triclinic Mg$_3$Fe$_3$P$_4$O$_{16}$ (P1, #1)
functional: r2SCAN+U
energy offset ΔE to the next same-spin valence band: 0.24 eV
absolute VBM↑–VBM↓ separation: 0.22 eV

tetragonal PaLi$_2$Cl$_6$ (P4$_2$/mnm, #136)
functional: r²SCAN
energy offset ΔE to the next same-spin valence band: 0.00 eV
absolute VBM↑–VBM↓ separation: 2.64 eV

monoclinic C$_4$H$_8$CrO$_5$ (C2/c, #15)
functional: r2SCAN+U+rVV10
energy offset ΔE to the next same-spin valence band: 0.00 eV

monoclinic InCeK$_2$Br$_8$ (P2/m, #10)
functional: r2SCAN+U
energy offset ΔE to the next same-spin valence band: 1.00 eV
absolute VBM↑–VBM↓ separation: 1.01 eV

triclinic InMnO$_3$ (P-1, #2)
functional: r2SCAN+U
energy offset ΔE to the next same-spin valence band: 0.95 eV

monoclinic ZrCe$_2$K$_3$Se$_6$ (C2/m, #12)
functional: r2SCAN+rVV10
energy offset ΔE to the next same-spin valence band: 0.27 eV

CsNaOs2O8 (P-3m1)
functional: r²SCAN
energy offset ΔE to the next same-spin valence band: 0.00 eV

hexagonal Nb$_2$Cs$_3$I$_9$ (P6$_3$/mmc, #194)
functional: r2SCAN+rVV10
energy offset ΔE to the next same-spin valence band: 0.00 eV

RuO(PO4) (C2/c)
functional: r²SCAN
energy offset ΔE to the next same-spin valence band: 0.00 eV

Bi2CoGaO6 (Cm)
functional: r2SCAN+U
energy offset ΔE to the next same-spin valence band: 0.09 eV

Tl2CeNpSe4 (P2/m)
functional: r2SCAN+rVV10
energy offset ΔE to the next same-spin valence band: 0.00 eV
absolute VBM↑–VBM↓ separation: 0.03 eV

monoclinic C$_{10}$H$_9$ClCuN$_2$O$_5$ (C2/m, #12)
functional: r2SCAN+rVV10
energy offset ΔE to the next same-spin valence band: 0.22 eV
absolute VBM↑–VBM↓ separation: 0.82 eV

Mo2P4O15 (P21/c)
functional: r2SCAN+U
energy offset ΔE to the next same-spin valence band: 0.00 eV

orthorhombic MnBa$_2$S$_3$ (Pnma, #62)
functional: r2SCAN+rVV10
energy offset ΔE to the next same-spin valence band: 0.00 eV

triclinic TiGaK$_2$Cl$_6$ (P-1, #2)
functional: r2SCAN+U+rVV10
energy offset ΔE to the next same-spin valence band: 0.27 eV

monoclinic NpCuBr$_6$ (C2, #5)
functional: r2SCAN+rVV10
energy offset ΔE to the next same-spin valence band: 0.00 eV

Ag2Mg3(AsO4)3 (C2/c)
functional: r²SCAN
energy offset ΔE to the next same-spin valence band: 0.03 eV

trigonal CrSrTeO$_6$ (P-31c, #163)
functional: r²SCAN
energy offset ΔE to the next same-spin valence band: 0.00 eV

LaNiB3O7 (Cmme)
functional: r2SCAN+U
energy offset ΔE to the next same-spin valence band: 0.33 eV

triclinic CrCdLi$_2$Cl$_6$ (P1, #1)
functional: r2SCAN+U
energy offset ΔE to the next same-spin valence band: 0.91 eV

trigonal MgCuNaF$_6$ (P312, #149)
functional: r²SCAN
energy offset ΔE to the next same-spin valence band: 0.00 eV

triclinic MgCo$_2$P$_2$O$_8$F$_2$ (P-1, #2)
functional: r2SCAN+U
energy offset ΔE to the next same-spin valence band: 0.01 eV

Cs2La2PaSe6 (C2/m)
functional: r2SCAN+rVV10
energy offset ΔE to the next same-spin valence band: 1.79 eV
absolute VBM↑–VBM↓ separation: 1.82 eV

triclinic V$_2$O$_3$ (P-1, #2)
functional: r2SCAN+U
energy offset ΔE to the next same-spin valence band: 0.00 eV

monoclinic CrCoKSe$_3$ (P2$_1$/m, #11)
functional: r²SCAN
energy offset ΔE to the next same-spin valence band: 0.03 eV

orthorhombic ScCoCsTe$_3$ (Cmcm, #63)
functional: r2SCAN+rVV10
energy offset ΔE to the next same-spin valence band: 0.15 eV

monoclinic Mn$_3$Mg$_2$O$_8$ (C2/m, #12)
functional: r2SCAN+U
energy offset ΔE to the next same-spin valence band: 0.08 eV

rhombohedral Cr$_6$PdS$_8$ (R-3, #148)
functional: r²SCAN
energy offset ΔE to the next same-spin valence band: 0.67 eV

K₂TiCl₄F (P4/mmm)
functional: r2SCAN+U+rVV10
energy offset ΔE to the next same-spin valence band: 1.55 eV

wolframite-type MoMnO$_4$ (P2/c, #13)
functional: r2SCAN+U
energy offset ΔE to the next same-spin valence band: 0.00 eV

2H-FeAgO$_2$
functional: r2SCAN+U
energy offset ΔE to the next same-spin valence band: 0.00 eV

monoclinic Fe$_2$TlCl$_6$ (C2, #5)
functional: r2SCAN+U+rVV10
energy offset ΔE to the next same-spin valence band: 0.00 eV